Simulation summary

compound; symmetry; case; theory; remark; meta-GGA (r2SCAN) adsorption energy for *O [eV]
hexagonal Tc₃Pt; No. 194; slab: large; DFT-r2SCAN; −0.83 eV on another face; -1.62